Computed values

cubic antiperovskite Ca3GeO; BEEF-vdW; volume of the unit cell 108.0 Å³; number of formula units Z 1
hexagonal Bi2Si3Se9 in P63/m; r2SCAN+D3(BJ); volume of the unit cell 852.3 Å³; number of atoms in the cell 28
trigonal silver bromide (AgBr) in P3m1; HSE06; volume of the unit cell (12 atoms) 340.2 Å³
orthorhombic Lu4Se3S3 in Pmc21; PBEsol; volume of the unit cell 423.4 Å³; number of formula units Z 2